First-principles data

Within r2SCAN meta-GGA, Ti4SiC2 (Cmcm) is found to have an electrons per atom (filled shells, Ti 3d) of 2.8, a band centre from the Fermi level (filled shells, Ti 3d) of -2.30 eV, an electrons per atom (filled shells, Si 3p) of 3.1, a band centre from the Fermi level (filled shells, Si 3p) of -2.99 eV, an electrons per atom (filled shells, C 2p) of 3.4 and a band centre from the Fermi level (filled shells, C 2p) of -3.27 eV.
Within HSE06 + SOC, n-type carriers in CoTaTe2 (P3m1) is found to have a Seebeck coefficient at 600 K (doping 1e+18 per cm³) of -637 μV/K, a Seebeck coefficient at 600 K (doping 1e+19 per cm³) of -563 μV/K, a Seebeck coefficient at 600 K (doping 1e+20 per cm³) of -369 μV/K and a Seebeck coefficient at 600 K (doping 1e+21 per cm³) of -184 μV/K.
Within r2SCAN+rVV10, HfSeS on Mo0.25W0.75Se2 is found to have a binding energy of 15.57 meV/Å², a spacing of 3.42 Å and an interface dipole of 0.053 eV.
Within r2SCAN+U, Li2VO2F (C2/m) is found to have an electron effective mass of 4.40 electron masses.
Lu3Sb3TeO12 (P1) was studied in HSE06+D3, where its calculated band gap equals 3.29 eV.
Within SCAN+rVV10, MoMn2Al5 (I4/mmm) (uniaxial strain ∥ [100]: -4.5%, transverse dimensions constant) is found to have a density of states within about 0.2 eV of the Fermi level of 0.433 states/eV per atom, a spin polarisation near the Fermi level of 16.70 % and a largest spin moment on one atom of 2.652 μB.
Within r2SCAN meta-GGA, Mo2Ni5Pt5 (C2/m) is found to have a nearest neighbours (Mo–Ni) of 2.56 Å, a nearest neighbours (Ni–Pt) of 2.57 Å and a nearest neighbours (Ni–Ni) of 2.59 Å.
VCuSb (P4/nmm) was studied in r2SCAN + SOC, where its magnetic anisotropy constant equals 0.36 MJ/m³ and its magnetic anisotropy energy equals 0.11 meV per magnetic atom.